{"formula": "Fe6ScGe6", "sg": "P6/mmm", "xc": "GGA-PBEsol", "remark": "not the ground state", "total spin moment [μB/formula unit]": 7.57}
{"formula": "CrGaCuSe4", "sg": "P4122", "xc": "r²SCAN", "total spin moment [μB/formula unit]": 2.47}
{"formula": "V2RuBiO6", "sg": "R3", "xc": "GGA-PBEsol", "remark": "not the ground state", "total spin moment [μB/formula unit]": 0.06}
{"formula": "AgCo3Ti2", "sg": "R-3m", "xc": "optB88-vdW", "remark": "another spin order may be lower", "total spin moment [μB/formula unit]": 2.09}
{"formula": "ReLa3N5", "sg": "I4/mcm", "xc": "r²SCAN", "total spin moment [μB/formula unit]": 0.00}
{"formula": "In3O6B", "sg": "R3", "xc": "r²SCAN", "total spin moment [μB/formula unit]": 0.00}
{"formula": "TiPaI6", "sg": "P-31m", "xc": "r²SCAN+U+rVV10", "total spin moment [μB/formula unit]": 0.00}
{"formula": "Pb2U", "sg": "Cmmm", "xc": "LDA", "remark": "another spin order may be lower", "total spin moment [μB/formula unit]": 2.58}
{"formula": "In2ScS4", "sg": "Imma", "xc": "r²SCAN+rVV10", "total spin moment [μB/formula unit]": 0.00}
{"formula": "Re3TcGa2Al2Si4", "sg": "P4mm", "xc": "r²SCAN", "total spin moment [μB/formula unit]": 0.00}
{"formula": "Al2SrAs2", "sg": "P63/mmc", "xc": "r²SCAN", "total spin moment [μB/formula unit]": 0.00}
{"formula": "Au2CaSi", "sg": "Pnma", "xc": "r²SCAN", "total spin moment [μB/formula unit]": 0.00}
{"formula": "Ra3Ga", "sg": "P63/m", "xc": "r²SCAN", "total spin moment [μB/formula unit]": 0.00}
{"formula": "ScGdS3", "sg": "Pnma", "xc": "optB86b-vdW", "remark": "in its own antiferromagnetic order", "total spin moment [μB/formula unit]": 0.00}
{"formula": "Ga2Zn", "sg": "P-3m1", "xc": "r²SCAN+rVV10", "total spin moment [μB/formula unit]": 0.00}
{"formula": "CrCs2Br6", "sg": "Fm-3m", "xc": "GGA-PBEsol", "remark": "other calculations of this phase find no net moment", "total spin moment [μB/formula unit]": 2.09}